Q: What does r2SCAN+rVV10 give for monoclinic TlPuBr4 (C2/m)?
A: The net magnetization is 0.83 μ_B/atom.

Task: estimate the r2SCAN+rVV10 result for orthorhombic TmYAg2Te4 (Cmm2).
Answer: electron density-of-states effective mass 1.0 m₀, effective density of states in the conduction band at 300 K 2.5e+19 cm^-3, energy separation to the next conduction band 0.09 eV, hole effective mass 0.43 m₀, valence band DOS mass 0.42 m₀ and effective density of states for holes at T = 300 K 6.9e+18 cm^-3

Q: What does PET-MAD-S 1.6 (machine-learned potential) give for Pb2CdS3 (Immm) (+4.5% biaxial strain in the (001) plane, other dimensions held) (remark: without LO-TO splitting)?
A: The highest optical phonon frequency at Γ is 211 cm^-1.

Q: What does r²SCAN give for Ni6Au3Ga2 (P-1)?
A: The ΔEf is -0.13 eV atom⁻¹.